crystal & symmetry & system & method & remark & result & observed \\
\hline
Cu3Au-type Pt$_{3}$Sn & - & Cr atom occupying a Sn lattice site, substituted fraction x = 1/8 & hybrid DFT (HSE06) & - & density of states within about 0.4 eV of the Fermi level 0.394 states/eV per atom; spin polarisation near the Fermi level 26.74 %; net spin moment of the cell 3.023 μB; largest spin moment on one atom 3.620 μB & - \\
A15 V$_{3}$Sb & - & - & MACE-MPA-0 (machine-learned potential) & - & formation energy -0.2 eV/atom & - \\
Rb2IBr & R-3m & - & r2SCAN+rVV10 & - & energy above hull 6 meV/atom; cohesive energy 2.99 eV/atom; density 3.55 g/cm³; formation energy with spin-orbit coupling -1.833 eV/atom & - \\
Hf$_{2}$PdAg$_{3}$ & No. 99 & neutral missing Hf atom (next to 9 Ag and 1 Pd), supercell of 24 atoms & DFT (r2SCAN) & - & density of states within about 0.4 eV of the Fermi level 0.413 states/eV per atom & - \\
Zr$_{2}$InGa$_{2}$ & No. 127 & - & DFT (r2SCAN) & - & mean Bader basin volume (Zr) 16.4 Å³; mean Bader basin volume (In) 23.1 Å³; mean Bader basin volume (Ga) 20.4 Å³ & - \\
amorphous Te$_{42}$Ge$_{29}$Si$_{21}$Se$_{8}$ & - & - & r2SCAN with HSE06's shift & a learned potential made the glass; this method failed a lab check: Tauc gap, between like materials & calculated Tauc gap 0.831 eV & - \\
MgZn$_{2}$O$_{3}$ & No. 119 & (001) biaxial strain, ε = -2% & PET-OMat-S (machine-learned potential) & - & volume 12 Å³/atom & - \\
NiHf$_{2}$S$_{4}$ & No. 227 & - & DFT (r2SCAN) & - & field gradient's asymmetry (S) 0.00; quadrupole coupling size (S) 3.68 MHz; highest NQR line (S) 1.84 MHz & - \\
GaAlSb$_{2}$ & No. 115 & Mg atom occupying a Ga lattice site & r2SCAN+rVV10 with HSE06 band edges & - & transition level above valence band (0/-1) 0.02 eV; transition level below conduction band (0/-1) 1.08 eV & - \\
amorphous Ta$_{2}$O$_{5}$-ZrO$_{2}$ (molar ratio 42.9:57.1) & - & - & r2SCAN+rVV10 & a learned potential made the glass & harmonic heat capacity (500 K) 0.400 J/(g K); harmonic heat capacity (600 K) 0.414 J/(g K) & - \\
K$_{2}$ZnGeO$_{4}$ & No. 82 & - & DFT (r2SCAN) & - & lowest optical phonon at the zone centre (negative if imaginary) 102.8 cm⁻¹; mean electronic relative permittivity 2.948; long-wavelength refractive index (mean over directions) 1.717; birefringence (extraordinary less ordinary index) -0.029 & - \\
TiAuAl & No. 216 & at T = 300 K & DFT (r2SCAN) & - & frequency below which heat is carried (50%) 59 cm-1; frequency below which heat is carried (90%) 125 cm-1 & - \\
Nd[B(OH)$_{4}$](SO$_{4}$)·2H$_{2}$O & No. 11 & - & r2SCAN+rVV10 & - & volume 9 Å³/atom & - \\
amorphous Ta$_{2}$O$_{5}$-TiO$_{2}$-SiO$_{2}$ (molar ratio 27.4:42:30.6) & - & - & r2SCAN with HSE06's shift & a learned potential made the glass & calculated Tauc gap 4.374 eV; refractive index at 633 nm 2.046 & - \\
MoTe$_{2}$ & No. 11 & - & r2SCAN+rVV10 & - & percent change of axes for 1 percent of volume (a) 0.05; percent change of axes for 1 percent of volume (b) 0.00; percent change of axes for 1 percent of volume (c) 0.93 & - \\
B1 HfC & - & - & DFT (r2SCAN) & - & plasma frequency 3.74 eV; rms Fermi velocity 7.65 ×10⁵ m/s; resistivity times mean free path 27.8 ×10⁻¹⁶ Ω m² & - \\
Hf$_{2}$GeSiO$_{8}$ & No. 5 & neutral missing Hf atom (site 2 of 2), pure-element reservoirs, 24-atom supercell & MACE-MPA-0 (machine-learned potential) & - & formation energy 16.7 eV & - \\
PdPt$_{2}$Zn$_{8}$ & No. 71 & - & DFT (r2SCAN) & - & shear modulus 32 GPa; Young's modulus 89 GPa & - \\
Ba5Sr & Cm & - & DFT (r2SCAN) & - & electrons per atom (filled shells, Ba 5p) 6.0; band centre from the Fermi level (filled shells, Ba 5p) -14.71 eV & - \\
Y$_{2}$B$_{5}$ & No. 14 & - & DFT (r2SCAN) & - & reflectance (450 nm) 40 %; reflectance (550 nm) 42 %; reflectance (633 nm) 44 %; reflectance (650 nm) 44 % & - \\
Cs$_{2}$NaInCl$_{6}$ & No. 225 & - & DFT (r2SCAN) & - & electron effective mass 0.47 m_e & - \\
Cu3V2O8 & R-3m & - & r2SCAN+U & - & shear modulus 46 GPa; Young's modulus 124 GPa & - \\
CrAlGe & No. 22 & - & DFT (r2SCAN) & - & magnetic moment 0.2 μB/atom & CrAlGe (TiSi2 type, Fddd): saturation moment per atom 0.137 μB (5 K, spontaneous moment) \\
(11$\bar{2}$0)-oriented CrV$_{2}$MoN$_{4}$ surface & No. 156 & 6.8 Å thin film & hybrid DFT (HSE06) & - & calculated band gap 0.0 eV & - \\
Co2GaGe & P4/mmm & - & DFT (r2SCAN) & - & mean Bader charge (Co) -0.22 e; mean Bader charge (Ga) 0.41 e; mean Bader charge (Ge) 0.03 e & - \\
SrPd$_{2}$Al & No. 194 & - & DFT (r2SCAN) & - & permittivity at 633 nm (ε1) -5.1; permittivity at 633 nm (ε2) 4.5 & - \\
K$_{3}$Co$_{2}$O$_{4}$ & No. 15 & - & r2SCAN+U & - & effective density of valence states at 300 K 2.7e+20 per cm³; distance to the next valence band of its spin 0.12 eV; distance to the valence top of the other spin 0.38 eV & - \\
In$_{2}$AlP$_{3}$ & No. 21 & neutral P self-interstitial, supercell of 24 atoms & hybrid DFT (HSE06) & - & calculated widest gap near the Fermi level 0.553 eV; calculated gap between filled and empty levels 0.000 eV & - \\
YRhH$_{6}$ & No. 166 & uniaxial strain ∥ [0001]: -3% & PBE0 & - & calculated smallest direct gap 3.752 eV & - \\
anorthite (CaAl$_{2}$Si$_{2}$O$_{8}$) & No. 2 & Li atom occupying a Ca lattice site, Wyckoff site 2i, x = 0.19, y = 0.08, z = 0.08 & r2SCAN with HSE06 band edges & further charges may be stable & zero phonon line (electron capture at charge 0) 4.87 eV; relaxation energy (electron capture at charge 0) 1.69 eV; mean phonon energy (electron capture at charge 0) 75 meV; lower bound on the Huang Rhys factor (electron capture at charge 0) 22.5; classical barrier to nonradiative capture (electron capture at charge 0) 1.50 eV; emission peak if radiative (electron capture at charge 0) 3.18 eV & - \\
C$_{15}$H$_{12}$Br$_{2}$O$_{3}$ & No. 2 & - & hybrid DFT (HSE06) & - & calculated least direct gap 3.72 eV; calculated band gap with spin-orbit coupling 3.72 eV & - \\
LiCuNiF$_{6}$ & No. 102 & - & r2SCAN+U & - & nearest neighbours (Cu–F) 1.90 Å; nearest neighbours (Ni–F) 1.98 Å; nearest neighbours (Li–F) 2.00 Å & - \\